First-principles data

According to PET-OMAD-S (machine-learned potential), zincblende InAs in F4̄3m, No. 216 has a unit cell volume of 226.2 Å³ and a number of formula units Z of 4.
According to r2SCAN, Na₂BaMo₂O₈ in C2/c, No. 15 has a unit cell volume (52 atoms) of 801.8 Å³ and a volume per atom of 15.42 Å³.
At the r²SCAN+rVV10 level, CdSn₃I₆Br₂ in C2/m, No. 12 shows a unit cell volume (Z = 2) of 919.7 Å³.
According to PBEsol, ZnSe in R3m, No. 160 has a unit cell volume (hexagonal axes, 30 atoms) of 672.6 Å³.
According to SevenNet-l3i5 (machine-learned potential), ZrZnP in P6̄2m, No. 189 has a unit cell volume of 148.7 Å³, a number of formula units Z of 3 and a volume per atom of 16.52 Å³.
At the r2SCAN level, Rh₂Ir₇ in P3̄1m, No. 162 shows a unit cell volume (Z = 1) of 126.8 Å³.
At the PBEsol level, BaAu₂SnSe₄ in I222, No. 23 shows a unit cell volume (16 atoms) of 449.8 Å³.
At the PET-OMat-S (machine-learned potential) level, Ir2TlSn2 in P-3m1 shows a unit cell volume of 104.6 Å³ and a number of atoms in the cell of 5.
According to PBEsol, Ni₂CuSn in Ama2, No. 40 has a unit cell volume (Z = 4) of 205.2 Å³ and a volume per atom of 12.83 Å³.
According to r²SCAN+rVV10, rocksalt NdSb has a unit cell volume of 258.4 Å³ and a number of atoms in the cell of 8.
According to r2SCAN, Zr3TaC4 in Pm-3m has a unit cell volume of 99.92 Å³ and a number of formula units Z of 1.
According to r2SCAN, KCdAu₃(CN)₆ in P312, No. 149 has a unit cell volume of 334.4 Å³ and a number of atoms in the cell of 17.
At the HSE06+D3(BJ) level, beta-V₂O₅ shows a unit cell volume of 155.8 Å³ and a number of atoms in the cell of 14.
At the r2SCAN level, Ti₆Ga₃N₂ in P6₃/mcm, No. 193 shows a unit cell volume of 313.9 Å³, a number of formula units Z of 2 and a volume per atom of 14.27 Å³.
According to HSE12s, Ga₅In₂As₄Sb₃ in R3m, No. 160 has a unit cell volume (hexagonal axes, Z = 3) of 1135 Å³.
According to MACE-MPA-0 (machine-learned potential), Ti2NbVO8 in P2/m has a unit cell volume of 135.5 Å³ and a number of formula units Z of 1.